Crystal  Symmetry  Functional  Result
hexagonal IrPd  P$\bar{6}$m2, No. 187  LDA  cell volume 28.18 Å³; number of atoms in the cell 2
CdHgZn5Se7  R3m  r²SCAN+D4  cell volume V (hexagonal axes, Z = 3) 1015 Å³
La2Cu2O5  Pbam  PBEsol  volume of the unit cell (Z = 2) 216.7 Å³; volume per atom 12.04 Å³
tetragonal Mg$_{2}$ZrPt$_{4}$Ge  P4/mmm, No. 123  rVV10  volume of the conventional unit cell (8 atoms) 138.5 Å³; volume per atom 17.32 Å³
cubic Al$_{2}$TiS$_{4}$  Fd$\bar{3}$m, No. 227  r²SCAN+rVV10  volume of the unit cell (Z = 8) 1059 Å³; volume per atom 18.91 Å³
B20 CoSi  P213  GFN1-xTB (tight binding)  unit cell volume 91.88 Å³; number of atoms in the cell 8
monoclinic Hf$_{3}$WC$_{4}$  C2/m, No. 12  PET-OMAD-S (machine-learned potential)  cell volume V (16 atoms) 185.5 Å³; volume per atom 11.60 Å³
orthorhombic Cd$_{5}$Se$_{3}$Te$_{2}$  Imm2, No. 44  SevenNet-l3i5+D3(BJ) (machine-learned potential)  unit cell volume 618.7 Å³; number of atoms in the cell 20